First-principles data

body-centered cubic strontium by GGA-PBE => cell volume (2 atoms) 107.6 Å³
corundum-type titanium(III) oxide (space group R-3c, #167) by GGA-PBEsol => unit-cell volume (hexagonal axes) 306.0 Å³, number of atoms in the cell 30
chromium oxybromide (space group Pmmn, #59) by r²SCAN => conventional cell volume (Z = 2) 108.3 Å³
BaMg$_{2}$O$_{8}$P$_{2}$ (space group P-3, #147) by optB88-vdW => cell volume V 199.8 Å³, number of formula units Z 1
AgCu$_{5}$ (space group F-43m, #216) by MACE-MPA-0 (machine-learned potential) => cell volume (24 atoms) 322.0 Å³
Sc6TiIn5 (space group Cmmm) by r²SCAN => cell volume (Z = 2) 531.4 Å³, volume per atom 22.14 Å³
As$_{2}$GaIn$_{2}$Sb (space group P3m1, #156) by GGA-PBE => unit cell volume 179.7 Å³, number of formula units Z 1, volume per atom 29.95 Å³
α-Sn (space group Fd-3m) by r²SCAN => volume of the unit cell (8 atoms) 283.0 Å³
AuY$_{4}$Zn (space group P4/mmm, #123) by MACE-MPA-0 (machine-learned potential) => cell volume V (Z = 1) 161.5 Å³
BaGa$_{2}$Pt$_{5}$ (space group Immm, #71) by r²SCAN => cell volume V 294.1 Å³, number of formula units Z 2
Ga$_{3}$Mg$_{3}$PdPt$_{2}$ (space group P-62m, #189) by HSEsol => unit-cell volume 148.5 Å³, number of atoms in the cell 9, volume per atom 16.50 Å³
HfHg$_{2}$Se$_{2}$ (space group P-3m1, #164) by r2SCAN+rVV10 => unit cell volume (5 atoms) 134.7 Å³